Computed values

## orthorhombic Tb$_{2}$MgNi$_{2}$Cd$_{2}$ in Cmmm, #65
r²SCAN results
unit cell volume: 287.7 Å³
number of atoms in the cell: 14
volume per atom: 20.55 Å³

## rhombohedral Th$_{2}$SiP in R$\bar{3}$m, #166
PBEsol results
unit cell volume (hexagonal axes): 307.3 Å³
number of formula units Z: 3
volume per atom: 25.61 Å³